Computed values

Within r²SCAN, orthorhombic WNiPd [Cmcm, no. 63] is found to have an interband imaginary permittivity ε″ at 3 eV of 27 and an interband imaginary permittivity ε″ at 5 eV of 11.